Calculated properties

HSE06 run on wurtzite zinc(II) oxide, migration of the antimony interstitial, +3 charge state (remark: In r2SCAN a form with the displaced host atom further from the guest, or the host further rearranged, lies up to 0.3 eV below the lowest compact form) finished: E_mig within the (0 0 1) plane = 0.98 eV
r²SCAN run on zinc blende gallium(III) phosphide, migration of the chromium interstitial, +1 charge state, unpaired electrons: 5 finished: three-dimensional diffusion barrier = 0.74 eV
r²SCAN on a learned potential's paths run on CoRu3 (P-6m2, #187), ruthenium vacancy migration, path: the easiest finished: barrier height for migration = 2.06 eV
HSE06 run on zinc blende indium(III) phosphide, migration of the magnesium interstitial, +2 charge state finished: three-dimensional migration energy = 1.02 eV
r²SCAN run on HfSiO4 (I41/amd), Cu migration by the interstitial mechanism, zircon-type, charge +2, unpaired electrons: 1 finished: Em along [0 0 1] = 0.33 eV, upper-bound estimate of the three-dimensional migration energy barrier = 2.37 eV
HSE06 run on 4H-carborundum, migration of the potassium interstitial, +1 charge state (remark: r2SCAN's barrier changed by -0.42 eV from the smaller supercell to the larger, so it may not be converged in the cell's size; At the highest saddle the closed shell isn't the lowest electronic state; r2SCAN's value in the smaller cell, where this and the later corrections are taken, differs from the larger cell's by 0.43 eV; this method missed its lab check) finished: E_mig (within the (0 0 1) plane) = 2.14 eV
r²SCAN run on YF3, Fe migration by the interstitial mechanism, orthorhombic, charge 0, unpaired electrons: 2 (remark: The lowest form's or the saddle's largest moves, in the smaller cell and then in HSE06, add up to over 0.8 Å, so HSE06's value is less sure; this method missed its lab check) finished: Em along [0 1 0] = 0.39 eV
r²SCAN on a learned potential's paths run on Y5Al3C4 (P4/mbm, #127), carbon vacancy migration, path: the easiest finished: barrier height for migration = 2.85 eV
RPA+ on r²SCAN's orbitals run on α-quartz silicon dioxide, migration of the gold interstitial, -1 charge state (remark: this method missed its lab check) finished: Em along [0 0 1] = 0.40 eV
HSE06 run on Cu2O (Pn-3m), Ca migration by the interstitial mechanism, cuprite, charge +2 finished: three-dimensional migration energy = 0.06 eV
r²SCAN on a learned potential's paths run on Rh2FeSb (I4/mmm), Rh migration by the vacancy mechanism, path: the easiest finished: barrier height for migration = 2.08 eV
r²SCAN run on bixbyite indium sesquioxide, V_In-mediated Si_In diffusion, -2 charge state finished: three-dimensional migration energy = 2.04 eV, energy at the top of the highest solute-atom jump = 1.97 eV
r²SCAN run on hexagonal boron nitride, migration of the iron interstitial, +1 charge state, unpaired electrons: 3 finished: E_mig within the (0 0 1) plane = 0.45 eV
r²SCAN on a learned potential's paths run on La2Au3GaGe4 (P-4m2, #115), lanthanum vacancy migration, path: the easiest finished: barrier height for migration = 2.91 eV
HSE06 run on GeO2, F migration by the vacancy mechanism, α-quartz, on O's site, paired with a vacancy of O, charge +3 (remark: The guest and the vacancy have formal charges of one sign, so they may repel, and be kept together only by the definition; In r2SCAN a form with the empty site further from the guest, or the host further rearranged, lies up to 0.2 eV below the lowest compact form; this method missed its lab check) finished: Em along [0 0 1] = 2.40 eV
r²SCAN on a learned potential's paths run on Rb2Bi2(SeO3)3F2 (Cm, #8), rubidium vacancy migration, ion charge: 1, path: the easiest finished: barrier height for migration = 0.91 eV